First-principles data

Crystal, Symmetry, Functional, Result
AuCu3O2, R-3m, DFT (PBEsol), unit cell volume (hexagonal axes) 248.6 Å³; number of formula units Z 3; volume per atom 13.81 Å³
LiLaS2, I4_1/amd, DFT (r2SCAN), volume of the conventional unit cell 381.2 Å³; number of formula units Z 4
NdMg2, Fd-3m, DFT (r2SCAN), volume of the unit cell (24 atoms) 653.3 Å³
Hf4PdGa, I422, PET-MAD-S 1.6 (machine-learned potential), unit-cell volume (12 atoms) 236.1 Å³
Sn2CGe, R3m, DFT (PBEsol), "unit cell volume (hexagonal axes, Z = 3) 235.9 Å³"
Mg2NbN2, P-3m1, r2SCAN+rVV10, cell volume (Z = 1) 62.55 Å³
Hf6Ga2C, P4/mmm, HSE12s, unit cell volume 169.9 Å³; number of atoms in the cell 9
Fr3H2F, Immm, r2SCAN+rVV10, volume of the unit cell (Z = 2) 370.7 Å³
Zr2O, P-31m, DFT (PBEsol), conventional cell volume (Z = 3) 139.1 Å³
LaCuAs, P-6m2, MS-B86bl, conventional cell volume 64.19 Å³; number of formula units Z 1; volume per atom 21.40 Å³
BeCd3Te4, P3m1, DFT (r2SCAN), cell volume 256.6 Å³; number of formula units Z 1
V5Ir4Pd, P4/mmm, DFT (r2SCAN), cell volume 137.7 Å³; number of formula units Z 1
magnesium ditantalate, P4_2/mnm, PET-OMat-S+D3(BJ) (machine-learned potential), cell volume (Z = 2) 207.6 Å³
ZrTi3Se8, R-3m, r2SCAN+rVV10, unit cell volume (hexagonal axes) 854.6 Å³; number of formula units Z 3
MgZnO2, P-6m2, DFT-LDA, unit cell volume 42.87 Å³; number of formula units Z 1
YIr3Al2, P6/mmm, hybrid DFT (HSE06), conventional cell volume (6 atoms) 100.4 Å³; volume per atom 16.73 Å³
Mg3ZnO4, C2/m, DFT (r2SCAN), cell volume 149.9 Å³; number of atoms in the cell 16; volume per atom 9.367 Å³
CsScTe2, R-3m, DFT (PBEsol), conventional cell volume (hexagonal axes) 412.7 Å³; number of atoms in the cell 12
copper(I) perrhenate, I4_1cd, PBE0, unit cell volume (96 atoms) 1530 Å³
Mg3S2Se, I-4m2, PET-MAD-S 1.6 (machine-learned potential), cell volume (12 atoms) 286.6 Å³
PdPt3O2Cl4, C2/m, DFT (r2SCAN), unit cell volume (20 atoms) 412.9 Å³
TaW6Mo, P4/mmm, HSE12s, conventional cell volume 127.5 Å³; number of atoms in the cell 8; volume per atom 15.94 Å³
SbAsSe4, Cm, r2SCAN+rVV10, unit cell volume (Z = 2) 329.5 Å³; volume per atom 27.46 Å³
Ta2Mo, P-3m1, DFT (r2SCAN), unit cell volume (3 atoms) 51.51 Å³; volume per atom 17.17 Å³